DFT results

| Formula | Theory | Remark | Result |
|---|---|---|---|
| rhombohedral Bi₂Te₃ (0001) with a cubic GaP (111)B overlayer | r2SCAN+rVV10 | - | work of separation per unit area 0.41 J/m²; shortest distance across the interface 2.66 Å |
| Fm-3m Cu(111) on P-3m1 CaCd2Sb2(0001) | r2SCAN+rVV10 | this method failed a lab check: work of separation | work of separation per unit area 1.50 J/m² |
| orthorhombic GeS (100) with a MoSi2-type TaNi₂ (112) overlayer | r2SCAN+rVV10 | this method failed a lab check: work of separation | work of separation per unit area 2.50 J/m² |
| double-layer InTeBr | r2SCAN+rVV10 | - | separation energy per unit area 0.205 J/m²; interlayer shear force constant per unit area 11.9 GPa/nm; van der Waals gap (nucleus to nucleus) 2.43 Å |
| Fm-3m Au(111) on F-43m BeS(100), fit 2 | r2SCAN+rVV10 | this method failed a lab check: work of separation | work of separation per unit area 0.951 J/m² |
| cubic NaBr (100) with an orthorhombic SrSnO₃ (010) overlayer | r2SCAN+rVV10 | - | work of separation per unit area 1.18 J/m²; shortest distance across the interface 2.39 Å; interface dipole -0.565 eV |
| tetragonal FePd (100) with a TiSi₂ (010) [Cmcm] overlayer | r2SCAN+rVV10 | - | work of separation per unit area 3.81 J/m²; shortest distance across the interface 2.33 Å; work function difference (TiSi₂ minus FePd) -0.314 eV |
| rock-salt LuN (100) with a cubic SrS (100) overlayer | r2SCAN+rVV10 | - | work of separation per unit area 0.554 J/m²; shortest distance across the interface 2.95 Å; interface dipole -0.461 eV |